Computed values

Formula, Method, Remark, Result
amorphous Ni61Al25Nb9Ta5, r2SCAN, a learned potential made the glass; some cells are partly ordered; this method failed its lab check, κe + κL at 100 K 2.01 W/(m K); κe + κL at 150 K 2.88 W/(m K); κe + κL at 200 K 3.71 W/(m K); κe + κL at 250 K 4.52 W/(m K); κe + κL at 400 K 6.91 W/(m K); κe + κL at 500 K 8.48 W/(m K)
Mo₀.₇₂Ti₀.₁₆Y₀.₁₂ metallic glass, r2SCAN, a learned potential made the glass; some cells are partly ordered; this method failed its lab check, κe + κL at 600 K 12.2 W/(m K)
a-W₀.₃₅Ni₀.₂₅B₀.₁₅P₀.₂₅, r2SCAN, a learned potential made the glass; this method failed its lab check, κe + κL at 100 K 1.47 W/(m K); κe + κL at 150 K 2.07 W/(m K); κe + κL at 200 K 2.64 W/(m K); κe + κL at 250 K 3.20 W/(m K); κe + κL at 400 K 4.90 W/(m K); κe + κL at 500 K 6.07 W/(m K)